Computed values

Task: estimate the r²SCAN result for tetragonal La3Ag2Al (P4/mmm).
Answer: hull distance 26 meV per atom, cohesion energy 3.83 eV atom⁻¹, D(E_F) 0.86 per eV per atom, γ_band 12.18 mJ/(mol K²) and volumetric mass density 6.58 g/cm^3

Q: What does PET-OMAD-S (machine-learned potential) give for EuGe2-type BaSi2 (at 2 GPa)?
A: The lowest ω_opt(Γ) (< 0 if imaginary) is 148.3 cm⁻¹, the mean linear expansion coefficient α at 300 K is 10.88 ppm/K, the CTE perpendicular to c at 300 K is 11.39 ppm/K, the α_c at 300 K is 9.857 ppm/K, the overall Grueneisen parameter (T = 300 K) is 1.234 and the C_P(T = 300 K) is 68.55 J/(mol K).
As measured, BaSi2 (Pnma) at ambient pressure has a linear thermal expansion coefficient of 8.2 10⁻⁶/K (293 to 923 K) and a linear thermal expansion coefficient of 8.4 10⁻⁶/K (300 to 1373 K).

Task: estimate the r²SCAN result for PtIn2 with 1/7 of the Pt sublattice occupied by Au.
Answer: volume change on formation from the elements -2.72 %, heat of formation (ΔH_form) -0.569 eV/atom and E_hull (compound itself excluded from the hull) -0.0034 eV/atom

Task: estimate the r²SCAN result for tetragonal RuIr2Zn (P4/mmm).
Answer: hull distance 27 meV per atom, cohesion energy 5.62 eV atom⁻¹, D(E_F) 0.63 per eV per atom, γ_band 5.88 mJ/(mol K²), volumetric mass density 16.55 g/cm^3 and ΔH_f (incl. SOC) -0.120 eV atom⁻¹

Q: What does r²SCAN give for BaPu2O4 (Fd-3m)?
A: The hull distance is 0.0 meV per atom, the cohesion energy is 6.09 eV atom⁻¹, the D(E_F) is 0.04 per eV per atom, the γ_band is 0.63 mJ/(mol K²), the volumetric mass density is 8.50 g/cm^3 and the ΔH_f (incl. SOC) is -3.228 eV atom⁻¹.

Q: What does r²SCAN give for monoclinic ScSbSe3 (P21/m)?
A: The lowest ω_opt(Γ) (< 0 if imaginary) is 43.03 cm⁻¹, the mean linear expansion coefficient α at 300 K is 5.259 ppm/K, the overall Grueneisen parameter (T = 300 K) is 0.160, the C_P(T = 300 K) is 119.55 J/(mol K) and the absolute entropy at 298.15 K is 197.75 J/(mol K).

Task: estimate the a learned potential, harmonic, on a structure that the potential relaxed and DFT didn't result for Ba3LaFeTi3O12 (R3m).
Answer: first phononic band gap edge ratio from a machine-learned interatomic potential (upper/lower, 1 when there is no gap) 1, zero-point vibrational energy (ZPVE) from a machine-learning interatomic potential 59.1 meV per atom and vibrational entropy at 298 K from a machine-learning potential 432 J/(mol K)

Task: estimate the r²SCAN result for orthorhombic Mg3WN3 (Cmcm).
Answer: hull distance 189 meV per atom, cohesion energy 4.69 eV atom⁻¹, D(E_F) 0.04 per eV per atom, γ_band 0.63 mJ/(mol K²), volumetric mass density 6.17 g/cm^3 and ΔH_f (incl. SOC) -0.760 eV atom⁻¹